Calculated properties

Mn2FeGeC [#12] by r2SCAN -> electric field gradient (EFG) Vzz at germanium nuclei -4.96 ×10²¹ V/m², ηQ(Ge) 0.69, magnitude of e²qQ/h at the Ge site 23.5 MHz, Ge NQR frequency ν_NQR (highest line) 3.76 MHz, electric field gradient (EFG) Vzz at carbon nuclei 0.32 ×10²¹ V/m², ηQ(C) 0.52
ordered Hg0.5Zn0.5Te(100) slab [#115], top layer ZnTe, then HgTe, from the bulk band edges by HSE06 -> surface ionisation energy 5.30 eV
Y3MnGa3Ge2 [#189] by r2SCAN -> volume per atom 19.8 Å³ per atom
Rb3Sc2TiSe6 [#12] by r²SCAN+rVV10 -> energy above the convex hull 23 meV/atom, cohesion energy 4.38 eV atom⁻¹, calculated density 4.52 g/cm^3
Nd2SiO4Se [#57] by r2SCAN -> wavenumber ν̃ of the most intense IR line 926 cm-1, IR intensity of the most intense mode 1022 km/mol, summed IR intensity ΣI_IR 6133 km/mol, highest LO frequency of the IR-active modes 978 cm-1
4H-silicon carbide, complex formed by a vanadium substitutional on silicon and a silicon antisite on the carbon site by HSE06 -> acceptor ionization energy (-/0) 2.20 eV, (-/0) charge transition level below the CBM 0.94 eV
NbW3S7Se [#8], S_i⁰ defect, 24-atom host supercell by HSE06+D3(BJ) (remark: doubtful: the cells may differ in a second way, such as a distortion that only some of them made, so their differences needn't come from the stated change) -> electronic DOS in a window of about ±0.4 eV centered on the Fermi energy 0.173 states/eV per atom
monoclinic lutetia, evaluated at temperature T = 300 K by r2SCAN -> frequency ω at which the normalized cumulative κL of 100 nm grains reaches 50% 85 cm-1, frequency ω at which the normalized cumulative κL of 100 nm grains reaches 90% 197 cm-1
Mg2GeO4 [Fddd] by r2SCAN -> electron m* (∥ b) 0.34 m0, electron mass parallel to the a-axis 0.36 m0, me* along c 0.38 m0
Zn2GaPN4(10-1) slab [#4] by r2SCAN -> surface ionisation energy 5.37 eV
Cu2ZnMnTe4 [#121] by r2SCAN -> heat of formation -0.28 eV atom⁻¹
ScFeP [Pnma] by r2SCAN -> heat of formation -1.07 eV atom⁻¹
As in place of Si at the interface of Ti3SiC2(0001) on 4H-SiC(0001), 0.76×10¹⁴ per cm² by r2SCAN (remark: the reference site may not be converged; an idealized interface; this method failed its lab check on Si and Ge) -> segregation energy from bulk 4H-SiC -1.85 eV, segregation energy from bulk Ti3SiC2 2.27 eV
Sc2Pt3CuSi4 [P-4m2] by r2SCAN -> volume per atom 15.9 Å³ per atom
ScCoPdIn [#216] by r2SCAN -> calculated density 8.162 g/cm^3, mean NN distance 2.780 Å, lattice constant a 6.420 Å, average distance from the Co site to its 12 nearest neighbors 2.923 Å
TaNi2 (001)/KZnF3 (100), lattice match 2 by r²SCAN+rVV10 with HSE06 band edges (remark: this method failed a lab check: a barrier's change between two metals on one substrate) -> n-type Schottky barrier height 2.66 eV, p-type Schottky barrier height 3.72 eV